DFT results

formula & space group & functional & result \\
\hline
Mg$_2$In & Pmmn & MACE-MPA-0 (machine-learned potential) & volume of the conventional unit cell 139.5 Å³; number of formula units Z 2; volume per atom 23.25 Å³ \\
Cu$_2$TeBr$_6$ & R$\bar{3}$ & vdW-DF2 & unit cell volume (hexagonal axes, 27 atoms) 858.1 Å³; volume per atom 31.78 Å³ \\
Ru$_4$SiGe & P$\bar{6}$m2 & SevenNet-l3i5 (machine-learned potential) & conventional cell volume 82.26 Å³; number of formula units Z 1 \\
SrZr$_4$N$_5$ & R$\bar{3}$m & DFT (PBEsol) & cell volume (hexagonal axes) 380.4 Å³; number of formula units Z 3 \\
Ag$_2$AsPO$_6$ & C2/m & r2SCAN meta-GGA & cell volume V 479.6 Å³; number of formula units Z 4 \\
Ag$_2$InScSe$_3$S & P1 & PET-MAD-S 1.6 (machine-learned potential) & cell volume V (8 atoms) 214.9 Å³ \\
TaW & Cmmm & r²SCAN+rVV10 & unit-cell volume 66.56 Å³; number of atoms in the cell 4 \\
Ni$_{26}$Bi$_{15}$S$_{16}$ & P1 & r²SCAN+rVV10 & unit-cell volume (Z = 1) 1003 Å³; volume per atom 17.59 Å³ \\
Mg5Tl & Cm & r2SCAN meta-GGA & unit cell volume 841.3 Å³; number of atoms in the cell 36; volume per atom 23.37 Å³ \\
LiCaAcN$_2$ & P3m1 & r²SCAN+rVV10 & cell volume (Z = 1) 83.75 Å³ \\
FeBrF$_2$ & Immm & r²SCAN+U & cell volume (Z = 4) 303.4 Å³ \\
SrPtZn & P$\bar{6}$m2 & DFT (PBEsol) & conventional cell volume (3 atoms) 68.68 Å³; volume per atom 22.89 Å³ \\
TiAl5 & P6322 & DFT (PBEsol) & volume of the conventional unit cell 191.6 Å³; number of atoms in the cell 12 \\
Y$_2$GeBr$_2$ & R$\bar{3}$m & rVV10 & volume of the unit cell (hexagonal axes) 435.7 Å³; number of formula units Z 3; volume per atom 29.05 Å³ \\
EuIrSn$_2$ & Cmcm & DFT (PBEsol) & conventional cell volume (16 atoms) 356.8 Å³ \\
Pt$_2$AgCu$_3$ & Pm & DFT (PBE) & cell volume V (Z = 1) 86.31 Å³ \\